DFT results

tetragonal Cu₂MgI₄ (space group No. 111) / r2SCAN+rVV10 / m_h (∥ ab) 1.3 m0 / m*_h,∥c 2.3 m0
Be2CoCl6 (space group C2/c) / r2SCAN+U / m* of holes at 4° from the a-axis 3.8 m0 / m_h* (∥ b) 3.9 m0 / effective mass of holes at 4° to the ab-plane normal 37 m0
triclinic CsB₉H₁₄ (cesium tetradecahydrononaborate) (space group No. 2) / r²SCAN / m* of holes at 8° from the a-axis 4.8 m0 / hole effective mass along a direction 10° from [011̄] 20 m0
monoclinic Am₅As₂O₁₀Cl (space group No. 12) / r²SCAN / m_h* (∥ b) 8.2 m0
monoclinic C₁₂H₁₀O₁₂Pb₃ (space group No. 15) / r2SCAN+rVV10 / m*_h,∥c 12 m0 / m_h* (∥ b) 16 m0 / effective mass of holes normal to the (100) plane 32 m0